{"compound": "Ho₄MgS₇", "space_group": "#8", "method": "BSE on r2SCAN", "S K-edge linear dichroism [Mb]": 0.07, "energy of the first S K-edge peak below the conduction band minimum (BSE) [eV]": -7.2}